Simulation summary

According to DFT (r2SCAN), the VSi2/Si(110) metal-semiconductor junction, with Au segregated at the interface has an interface energy of 1.58 J/m².

According to DFT (r2SCAN), Ti3SiC2 on ZnO(000-1) has an interface energy of -4.56 J/m².

According to DFT (r2SCAN), the WSi2/Si(110) metal-semiconductor junction, with Ga segregated at the interface has an interface energy of 1.58 J/m².

At the DFT (r2SCAN) level, the Os/ZnTe(001) metal-semiconductor junction shows an interface energy of 2.13 J/m².

According to DFT (r2SCAN), the ScSe/GaP(001) metal-semiconductor junction has an interface energy of 0.12 J/m².

According to DFT (r2SCAN), the RhPb/AlN(000-1) metal-semiconductor junction has an interface energy of 2.01 J/m².

According to DFT (r2SCAN), the Li/AlGaAs2(110) metal-semiconductor junction has an interface energy of -2.39 J/m².

At the DFT (r2SCAN) level, the HfGe2/α-Ga2O3(0001) metal-semiconductor junction shows an interface energy of -3.24 J/m².

At the DFT (r2SCAN) level, La5Si3 on In2AsP(110) shows an interface energy of -1.27 J/m².

At the DFT (r2SCAN) level, Ti2Ga on InAs(001) shows an interface energy of 0.07 J/m².

At the DFT (r2SCAN) level, the Pd/ZnSe(110) metal-semiconductor junction shows an interface energy of 0.504 J/m².

According to DFT (r2SCAN), the NiSi2/Si(001) metal-semiconductor junction, with In segregated at the interface has an interface energy of 0.70 J/m².

At the DFT (r2SCAN) level, the Ti2Cu3/GaAs(110) metal-semiconductor junction shows an interface energy of 0.18 J/m².

At the DFT (r2SCAN) level, the TiPdGe/CdTe(110) metal-semiconductor junction shows an interface energy of 0.68 J/m².

According to DFT (r2SCAN), the Ir2Si/Si(111) metal-semiconductor junction, with P segregated at the interface has an interface energy of -0.23 J/m².

According to DFT (r2SCAN), the Ti5Si3/Si(110) metal-semiconductor junction, with Be segregated at the interface has an interface energy of 0.74 J/m².

At the DFT (r2SCAN) level, the ScSi/In2AsP(001) metal-semiconductor junction shows an interface energy of -0.939 J/m².

According to DFT (r2SCAN), YIr2 on diamond(001) has an interface energy of 4.19 J/m².

At the DFT (r2SCAN) level, the Ti/InAlP2(001) metal-semiconductor junction shows an interface energy of -1.53 J/m².

According to DFT (r2SCAN), the CuAl/Ge(110) metal-semiconductor junction has an interface energy of 1.03 J/m².

At the DFT (r2SCAN) level, the CaPb3/ZnO(000-1) metal-semiconductor junction shows an interface energy of -0.86 J/m².

According to DFT (r2SCAN), the RhGe/Ge(001) metal-semiconductor junction has an interface energy of 1.06 J/m².

At the DFT (r2SCAN) level, the Hf2Si/Si(111) metal-semiconductor junction, with Te segregated at the interface shows an interface energy of 1.09 J/m².

At the DFT (r2SCAN) level, the RhGa/F-terminated diamond(110) metal-semiconductor junction shows an interface energy of -3.27 J/m².